formula  symmetry  method  result
Cr2ZrTe4  C2/m  r2SCAN+rVV10  distance to the convex hull 35 meV per atom; cohesive energy (E$_{coh}$) 4.00 eV/atom; D(E$_{F}$) 0.37 per eV per atom; band-structure Sommerfeld coefficient γ$_{band}$ 6.09 mJ/(mol K²); ρ 6.37 g/cm3; formation energy with SOC -0.639 eV/atom
Ca$_{5}$AuSi$_{2}$  I4/mcm  DFT (r2SCAN)  distance to the convex hull 31 meV per atom; cohesive energy (E$_{coh}$) 3.49 eV/atom; D(E$_{F}$) 0.50 per eV per atom; band-structure Sommerfeld coefficient γ$_{band}$ 9.36 mJ/(mol K²); ρ 3.45 g/cm3; formation energy with SOC -0.595 eV/atom
Ni$_{5}$PtZn$_{2}$  Cmmm  DFT (r2SCAN)  distance to the convex hull 55 meV per atom; cohesive energy (E$_{coh}$) 4.16 eV/atom; D(E$_{F}$) 0.63 per eV per atom; band-structure Sommerfeld coefficient γ$_{band}$ 11.84 mJ/(mol K²); ρ 10.95 g/cm3; formation energy with SOC -0.168 eV/atom
Y$_{2}$PtAg$_{3}$  Pmm2  DFT (r2SCAN)  distance to the convex hull 127 meV per atom; cohesive energy (E$_{coh}$) 4.25 eV/atom; D(E$_{F}$) 0.63 per eV per atom; band-structure Sommerfeld coefficient γ$_{band}$ 8.82 mJ/(mol K²); ρ 8.89 g/cm3; formation energy with SOC -0.489 eV/atom
Mg$_{4}$Pd$_{5}$Sn  P4/mmm  DFT (r2SCAN)  distance to the convex hull 55 meV per atom; cohesive energy (E$_{coh}$) 3.71 eV/atom; D(E$_{F}$) 0.36 per eV per atom; band-structure Sommerfeld coefficient γ$_{band}$ 8.5 mJ/(mol K²); ρ 7.65 g/cm3; formation energy with SOC -0.643 eV/atom
Y$_{8}$GeSe$_{4}$S$_{3}$  R$\bar{3}$m  DFT (r2SCAN)  distance to the convex hull 4 meV per atom; cohesive energy (E$_{coh}$) 5.53 eV/atom; D(E$_{F}$) 0.40 per eV per atom; band-structure Sommerfeld coefficient γ$_{band}$ 14.9 mJ/(mol K²); ρ 5.37 g/cm3
Y$_{3}$Se$_{4}$  C2/m  r2SCAN+rVV10  distance to the convex hull 0.0 meV per atom; cohesive energy (E$_{coh}$) 5.59 eV/atom; D(E$_{F}$) 0.27 per eV per atom; band-structure Sommerfeld coefficient γ$_{band}$ 4.48 mJ/(mol K²); ρ 5.14 g/cm3
Mg3Pd4Au  Pmmm  DFT (r2SCAN)  distance to the convex hull 2 meV per atom; cohesive energy (E$_{coh}$) 3.76 eV/atom; D(E$_{F}$) 0.21 per eV per atom; band-structure Sommerfeld coefficient γ$_{band}$ 4.00 mJ/(mol K²); ρ 9.15 g/cm3; formation energy with SOC -0.638 eV/atom
Zr$_{4}$RhAg  Cmmm  DFT (r2SCAN)  distance to the convex hull 27 meV per atom; cohesive energy (E$_{coh}$) 5.50 eV/atom; D(E$_{F}$) 0.49 per eV per atom; band-structure Sommerfeld coefficient γ$_{band}$ 6.96 mJ/(mol K²); ρ 7.90 g/cm3
CaRhSbO6  P-31c  DFT (r2SCAN)  distance to the convex hull 102 meV per atom; cohesive energy (E$_{coh}$) 4.67 eV/atom; D(E$_{F}$) 0.21 per eV per atom; band-structure Sommerfeld coefficient γ$_{band}$ 4.32 mJ/(mol K²); ρ 5.10 g/cm3; formation energy with SOC -1.657 eV/atom
Sc$_{6}$BiP$_{2}$Se$_{3}$  C2/m  DFT (r2SCAN)  distance to the convex hull 55 meV per atom; cohesive energy (E$_{coh}$) 5.04 eV/atom; D(E$_{F}$) 0.37 per eV per atom; band-structure Sommerfeld coefficient γ$_{band}$ 10.6 mJ/(mol K²); ρ 5.12 g/cm3; formation energy with SOC -1.631 eV/atom
TaRhCu  Ama2  DFT (r2SCAN)  distance to the convex hull 38 meV per atom; cohesive energy (E$_{coh}$) 6.08 eV/atom; D(E$_{F}$) 0.41 per eV per atom; band-structure Sommerfeld coefficient γ$_{band}$ 2.94 mJ/(mol K²); ρ 13.24 g/cm3; formation energy with SOC -0.324 eV/atom
CaPd$_{3}$Bi$_{3}$  C2/m  DFT (r2SCAN)  distance to the convex hull 85 meV per atom; cohesive energy (E$_{coh}$) 3.47 eV/atom; D(E$_{F}$) 0.36 per eV per atom; band-structure Sommerfeld coefficient γ$_{band}$ 6.02 mJ/(mol K²); ρ 9.96 g/cm3; formation energy with SOC -0.394 eV/atom
Mg2GaAl  P21/m  DFT (r2SCAN)  distance to the convex hull 63 meV per atom; cohesive energy (E$_{coh}$) 2.52 eV/atom; D(E$_{F}$) 0.28 per eV per atom; band-structure Sommerfeld coefficient γ$_{band}$ 2.68 mJ/(mol K²); ρ 2.96 g/cm3
La$_{2}$CoAgZn  P4/mmm  DFT (r2SCAN)  distance to the convex hull 106 meV per atom; cohesive energy (E$_{coh}$) 3.53 eV/atom; D(E$_{F}$) 0.55 per eV per atom; band-structure Sommerfeld coefficient γ$_{band}$ 6.45 mJ/(mol K²); ρ 6.77 g/cm3
Hf6ZrNb  Amm2  DFT (r2SCAN)  distance to the convex hull 85 meV per atom; cohesive energy (E$_{coh}$) 6.21 eV/atom; D(E$_{F}$) 0.85 per eV per atom; band-structure Sommerfeld coefficient γ$_{band}$ 16.08 mJ/(mol K²); ρ 11.9 g/cm3; formation energy with SOC 0.078 eV/atom